DFT results

At the DFT (r2SCAN) level, interstitial K in YCo(CN)6 (P63/mmc) shows a binding energy (BE) of one additional K atom of 0.87 eV, a single-K insertion potential of 0.87 V, a relaxation volume of one K interstitial of 10.4 Å^3 and a K-induced change in net cell magnetic moment (one atom added) of 1 μ_B.